Calculated properties

When W3MoS8 (space group P-6m2) is calculated with r²SCAN+rVV10, the vib. free energy (50 K) is 53 meV atom⁻¹, the vib. free energy (100 K) is 52 meV atom⁻¹, the vib. free energy (200 K) is 42 meV atom⁻¹, the vib. free energy (298 K) is 23 meV atom⁻¹, the vib. free energy (600 K) is -72 meV atom⁻¹ and the vib. free energy (1000 K) is -257 meV atom⁻¹.

We ran r²SCAN with HSE06 band edges on a Cu_Al center in CuAlTeSe (space group Cc, #9) (remark: further charges may be stable) and found that its unpaired electron count at charge 0 is 2, its unpaired electron count at charge -1 is 1 and its unpaired electron count at charge -2 is 0.00.

We ran DFT (PBEsol) on Pd2AlGaTe8 (space group P-1, #2) and found that its density of states N(E) averaged over approximately EF ± 0.4 eV is 0.466 states/eV per atom, its arithmetic mean of the Voigt and Reuss shear moduli is 24.45 GPa, its Young's modulus (Voigt–Reuss–Hill average) is 64.93 GPa, its highest Gamma-point phonon wavenumber of the calculated cell is 275.4 cm^-1, its enthalpy of mixing ΔH_mix from the C2/m end members PdAlTe4 and PdGaTe4 is 1.119 meV atom⁻¹ and its ν_VRH is 0.328.

We ran r²SCAN+rVV10 on C32H32N6O2 (space group P-1, #2) and found that its effective mass of holes in the b direction is 21 m₀.